DFT results

Sr2MoO5 [Pnma, orthorhombic]
functional: r2SCAN
total spin moment: 0.00 μB/formula unit

ScMg2Ga3 [P4/mmm, tetragonal]
functional: r2SCAN
total spin moment: 0.00 μB/formula unit

SRO [Imma, orthorhombic]
functional: PBEsol
total spin moment: 1.79 μB/formula unit

Ti2AlC MAX phase [P63/mmc]
functional: r2SCAN
total spin moment: 0.00 μB/formula unit